BiGaGe2Te6 (R3), temperature: 300 / derived from AMSET without the carriers' screening of phonons (r²SCAN's bands fitted to HSE06's, with spin-orbit coupling), and from the phonons' Boltzmann equation (r²SCAN+rVV10) / peak figure of merit with holes at 600 K for the lattice scaled from 300 K 0.99
ordered CdAs0.25P0.75 (P2_1), temperature: 600, bands: hse06, carriers: holes, doping: 19 / derived from AMSET without the carriers' screening of phonons (r²SCAN's bands fitted to HSE06's, with spin-orbit coupling), and from the phonons' Boltzmann equation (r²SCAN+rVV10) / peak figure of merit with holes at 600 K for the lattice scaled from 300 K 0.84